Simulation summary

SrO2 [No. 63] by GGA-PBEsol => theoretical smallest valence-to-conduction band gap at the same k-point 2.952 eV
C2H6Zn [No. 14], same cell size and shape as C2H6Cd by HSE06+D3 => theoretical smallest valence-to-conduction band gap at the same k-point 5.536 eV